Calculated properties

r²SCAN gives tetragonal SrIn2Sn2 (space group #139) an energy above the convex hull of 72 meV per atom, an atomisation energy per atom of 2.94 eV atom⁻¹, a density of states at the Fermi energy of 0.36 per eV per atom, an unrenormalised electronic heat capacity coefficient of 4.30 mJ/(mol K²), a crystal density of 6.02 g/cm^3 and a formation energy per atom including spin-orbit coupling of -0.320 eV atom⁻¹.